First-principles data

Task: estimate the SevenNet-0 (machine-learned potential) result for TaMo2CN2 (P-6m2).
Answer: cell volume V 63.68 Å³ and number of formula units Z 1

Task: estimate the GGA-PBE result for diprotactinium pentoxide (C2/c, no. 15).
Answer: cell volume V 450.2 Å³ and number of atoms in the cell 28

Task: estimate the SevenNet-0 (machine-learned potential) result for Co₂MoTi₃ (P4/mmm, no. 123).
Answer: cell volume V 84.57 Å³, number of atoms in the cell 6 and volume per atom 14.09 Å³

Task: estimate the r²SCAN result for Be₃CoSc₂ (R3̄m, no. 166).
Answer: cell volume V (hexagonal axes, Z = 3) 232.6 Å³

Q: What does GGA-PBEsol give for Al₅Cu₄Rh (P4/m, no. 83)?
A: The cell volume V (10 atoms) is 129.2 Å³.

Task: estimate the rev-vdW-DF2 result for cubic perovskite CsCdBr3 (Pm-3m).
Answer: cell volume V (5 atoms) 171.7 Å³ and volume per atom 34.34 Å³

Q: What does r²SCAN give for magnesium bichromate (R3̄m, no. 166)?
A: The cell volume V (hexagonal axes, 30 atoms) is 549.9 Å³ and the volume per atom is 18.33 Å³.

Q: What does rev-vdW-DF2 give for ZrNb₂SeTe₅ (P3m1, no. 156)?
A: The cell volume V is 240.2 Å³ and the number of atoms in the cell is 9.

Task: estimate the r2SCAN+D3(BJ) result for copper cyanide (P6mm, no. 183).
Answer: cell volume V 44.16 Å³ and number of formula units Z 1

Q: What does r2SCANh give for Au₇BiSr₂₀O₃₂ (I4̄2m, no. 121)?
A: The cell volume V is 1823 Å³ and the number of atoms in the cell is 120.

Q: What does GGA-PBEsol give for hexagonal diamond Sn (P63/mmc)?
A: The cell volume V is 139.3 Å³ and the number of atoms in the cell is 4.

Task: estimate the HSE result for GaZn₂La₃ (Cmmm, no. 65).
Answer: cell volume V 324.7 Å³, number of formula units Z 2 and volume per atom 27.06 Å³

Task: estimate the GGA-PBEsol result for CsH₂N (P2₁/m, no. 11).
Answer: cell volume V 137.4 Å³, number of atoms in the cell 8 and volume per atom 17.17 Å³

Task: estimate the CHGNet 0.3.0 (machine-learned potential) result for AlB₃P₄ (P4̄3m, no. 215).
Answer: cell volume V 110.0 Å³, number of atoms in the cell 8 and volume per atom 13.75 Å³

Q: What does AM05 give for Pb₂SiGeO₈ (Pm, no. 6)?
A: The cell volume V is 138.9 Å³, the number of atoms in the cell is 12 and the volume per atom is 11.58 Å³.

Task: estimate the r2SCAN+rVV10 result for Ga₃GeSe₃ (R3m, no. 160).
Answer: cell volume V (hexagonal axes, Z = 3) 504.6 Å³ and volume per atom 24.03 Å³